Sc7Ga2Te2 in Imm2; DFT-PBEsol; cell volume V: 483.3 Å³; number of atoms in the cell: 22
TaVN2 in Pmm2; DFT-r2SCAN; cell volume V (4 atoms): 38.87 Å³
YV$_{2}$Al$_{4}$ in I4/mmm; mBEEF; unit cell volume: 233.3 Å³; number of formula units Z: 2; volume per atom: 16.67 Å³
ScNbSi$_{2}$ in Pmc2$_{1}$; DFT-PBE; volume of the conventional unit cell: 131.3 Å³; number of atoms in the cell: 8
BaAs in P$\bar{6}$2m; PET-OMat-S (machine-learned potential); cell volume V (Z = 6): 444.3 Å³
In$_{3}$Ga$_{2}$P$_{3}$As$_{2}$ in R3m; PET-OMat-S (machine-learned potential); conventional cell volume (hexagonal axes): 762.1 Å³; number of atoms in the cell: 30; volume per atom: 25.40 Å³
LiH$_{3}$O$_{2}$ in C2/m; HSE06+D3; unit cell volume: 174.5 Å³; number of atoms in the cell: 24
Mg$_{2}$Zn$_{2}$SiGeO$_{8}$ in Cm; DFT-PBE; volume of the unit cell: 314.5 Å³; number of formula units Z: 2
SrCa$_{4}$InAl$_{5}$ in P$\bar{6}$m2; DFT-r2SCAN; cell volume V (11 atoms): 290.2 Å³
Sb3AsS6 in R3m; r2SCAN+rVV10; unit-cell volume (hexagonal axes, Z = 3): 698.4 Å³; volume per atom: 23.28 Å³
Sr$_{2}$SeH$_{2}$ in I4/mmm; DFT (LDA); unit cell volume: 187.8 Å³; number of atoms in the cell: 10; volume per atom: 18.78 Å³
In2GaAlS6 in R3; DFT-PBE; unit cell volume (hexagonal axes): 626.4 Å³; number of formula units Z: 3; volume per atom: 20.88 Å³
fluorite-type strontium difluoride; SCAN; unit cell volume (Z = 4): 193.3 Å³
SrVZnF6 in P312; r2SCAN+D3(BJ); cell volume V (9 atoms): 128.9 Å³
Fr$_{2}$Ni$_{3}$S$_{4}$ in Fmmm; DFT-PBEsol; volume of the conventional unit cell (36 atoms): 884.4 Å³
quartz-type beryllium difluoride in P3$_{1}$21; DFT-r2SCAN; cell volume V: 97.02 Å³; number of atoms in the cell: 9
double perovskite Ba$_{2}$ZnMoO$_{6}$; DFT-PBE; volume of the unit cell: 547.3 Å³; number of formula units Z: 4
LaYAl2O6 in Pmn21; DFT-r2SCAN; conventional cell volume (Z = 2): 211.6 Å³
Li$_{10}$Au$_{3}$Zn$_{4}$GaAl$_{2}$As$_{10}$ in C222; DFT-HSE06; unit cell volume: 1061 Å³; number of atoms in the cell: 60
Li$_{2}$CdSi in F$\bar{4}$3m; DFT-PBEsol; conventional cell volume (16 atoms): 250.0 Å³
CuPS3 in C2/m; MACE-MPA-0 (machine-learned potential); unit-cell volume: 445.1 Å³; number of atoms in the cell: 20
CdAl4As4S in Cm; DFT-r2SCAN; unit cell volume (20 atoms): 463.4 Å³; volume per atom: 23.17 Å³
CaTiCu$_{2}$ in P4/mmm; DFT-PBEsol; unit cell volume: 68.58 Å³; number of formula units Z: 1; volume per atom: 17.14 Å³
zinc-blende gallium bismide; DFT-PBE; volume of the unit cell (Z = 4): 267.3 Å³